compound & symmetry & case & method & relative change in resistivity for a tenfold reduction in the assumed scattering rate [%] & paramagnetic-state power factor at 600 K from dynamical mean-field theory [μW/(cm K²)] & κ$_{e}$(600 K) from paramagnetic DMFT [W m⁻¹ K⁻¹] \\
\hline
Fe$_{2}$Co$_{3}$Ge & P$\bar{3}$m1 & double counting: fixed, bands: r2scan, kelvin: 600 & r2SCAN+DMFT at 600 K with a fixed double counting & 7 & 3.4 & 9.6 \\